First-principles data

Crystal, Symmetry, Functional, Result
Cd2HgSe2Te, "P3m1, No. 156", MACE-MPA-0 (machine-learned potential), unit cell volume 195.0 Å³; number of atoms in the cell 6
YRuIr, "Imma, No. 74", r2SCAN meta-GGA, unit cell volume 213.4 Å³; number of formula units Z 4
SrCa2MgSn2, Pmm2, r2SCAN meta-GGA, unit cell volume (6 atoms) 190.3 Å³
Bi2Ge3O9, P63/m, LAK, unit cell volume 435.1 Å³; number of atoms in the cell 28
Na2LiNb2O6, "C2/m, No. 12", r2SCAN meta-GGA, unit cell volume (Z = 2) 264.0 Å³
MnCoZn2, P4/mmm, rMS-RPBEl, unit cell volume 51.38 Å³; number of atoms in the cell 4; volume per atom 12.84 Å³
Mn2(SeO3)3(SeO4), "P-3, No. 147", r2SCAN+U+rVV10, unit cell volume (38 atoms) 487.2 Å³; volume per atom 12.82 Å³
PbInO2, "R-3m, No. 166", r2SCAN meta-GGA, unit cell volume (hexagonal axes) 199.6 Å³; number of formula units Z 3
Ni6Ga2In, "C2/m, No. 12", r2SCAN meta-GGA, unit cell volume (Z = 2) 219.8 Å³; volume per atom 12.21 Å³
Ca3Cr2Si3O12, Ia-3d, vdW-DF-cx, unit cell volume 1725 Å³; number of atoms in the cell 160; volume per atom 10.78 Å³
Fe3Si2, "R-3m, No. 166", SevenNet-l3i5 (machine-learned potential), "unit cell volume (hexagonal axes, 30 atoms) 376.6 Å³; volume per atom 12.55 Å³"
WRuIr2Pt, "Cm, No. 8", r2SCAN meta-GGA, unit cell volume (160 atoms) 2317 Å³
β-Na2S2, P63/mmc, optB88-vdW, unit cell volume 175.4 Å³; number of atoms in the cell 8
MgTiNi2Sb2, "P-4m2, No. 115", DFT (PBE), unit cell volume (6 atoms) 108.4 Å³; volume per atom 18.07 Å³
chalcopyrite CuGaSe2, -, WC, unit cell volume (16 atoms) 354.9 Å³
YbAgGe, P-62m, SCAN, unit cell volume 179.5 Å³; number of atoms in the cell 9
MgScTi2N, P4/mmm, optB88-vdW, unit cell volume 78.92 Å³; number of formula units Z 1
CaRuO4, "Pbcn, No. 60", r2SCAN meta-GGA, unit cell volume 315.6 Å³; number of atoms in the cell 24
ZrTiPd2Si2, "P-4m2, No. 115", DFT (PBEsol), unit cell volume 104.1 Å³; number of atoms in the cell 6; volume per atom 17.35 Å³
InGaAsSb, "R3m, No. 160", PET-MAD-S 1.6 (machine-learned potential), unit cell volume (hexagonal axes) 345.7 Å³; number of atoms in the cell 12
Ag2ZnGeTe4, "I-42m, No. 121", r2SCAN+rVV10, unit cell volume (Z = 2) 481.0 Å³; volume per atom 30.06 Å³
LiIn2AsO6, "R3, No. 146", r2SCAN meta-GGA, unit cell volume (hexagonal axes) 332.1 Å³; number of atoms in the cell 30
HfTiSi2, "P2_1/m, No. 11", DFT (PBEsol), unit cell volume 125.4 Å³; number of formula units Z 2; volume per atom 15.68 Å³
Fr4ZnAsP, R3m, HSE06 hybrid DFT, "unit cell volume (hexagonal axes, Z = 3) 991.8 Å³"
AlIn3Te8, "Cm, No. 8", rVV10, unit cell volume (24 atoms) 783.8 Å³
Mg4TiN4, P-1, r2SCAN meta-GGA, unit cell volume (18 atoms) 213.7 Å³
TaCo, "P6_3/mmc, No. 194", r2SCAN+rVV10, unit cell volume (Z = 6) 164.7 Å³
Mg4Ir7P6, "Im-3m, No. 229", r2SCAN meta-GGA, unit cell volume (34 atoms) 489.9 Å³; volume per atom 14.41 Å³
InAlN2, "Cm, No. 8", DFT (PBE), unit cell volume 314.8 Å³; number of atoms in the cell 24
Ca3CdRu2Zn6, "R3m, No. 160", DFT (PBEsol), unit cell volume (hexagonal axes) 628.6 Å³; number of formula units Z 3; volume per atom 17.46 Å³
YPd4Cu3, P4/mmm, r2SCAN meta-GGA, unit cell volume (Z = 1) 119.7 Å³; volume per atom 14.96 Å³
SnO2, "C2/m, No. 12", PET-MAD-S 1.6+D3(BJ) (machine-learned potential), unit cell volume (Z = 8) 335.2 Å³